DFT results

We ran r2SCAN on LaBO3 (R3m, rhombohedral) and found that its VB1–VB2 splitting is 0.70 eV.